First-principles data

| compound | system | method | Seebeck coefficient with 10²⁰ electrons per cm³ at 600 K from the bands alone [μV/K] | Seebeck coefficient with 10²⁰ holes per cm³ at 600 K from the bands alone [μV/K] |
|---|---|---|---|---|
| hexagonal lithium phosphide | temperature: 600, doping: 20 | a constant relaxation time in r²SCAN with spin-orbit coupling | -126 | 271 |